{"compound": "copper mercury aluminum telluride CuHg2AlTe4", "space_group": "I-42m", "method": "r²SCANh+SOC", "volume per atom [Å³ per atom]": 31}
{"compound": "VOI", "space_group": "Pmmn", "method": "r²SCAN+U+rVV10 shifted to the HSE06 gap", "RI (long-wavelength limit)": 2.33, "electronic dielectric constant": 5.44, "refractive index at a wavelength of 589 nm": 2.47, "static electronic birefringence": 0.297, "Δn(589 nm)": 0.226, "optical absorption edge at 1 μm⁻¹ (direct transitions only) [eV]": 1.86}
{"compound": "HfSnSe4", "space_group": "C2/m", "method": "rVV10", "frequency of the lowest Γ-point optical mode (negative values denote imaginary frequencies) [cm-1]": 29.13}
{"compound": "intermetallic IrCuMg4", "space_group": "P4/mmm", "system": "constrained to the IrCuIn4 lattice", "method": "PBEsol", "ab-plane electron-phonon resistivity at room temperature [μΩ·cm]": 6.938, "phonon resistivity ρph parallel to c at room temperature [μΩ·cm]": 7.183, "electron-phonon coupling strength λ": 0.197, "conduction-electron mean free path at room temperature [nm]": 21.99}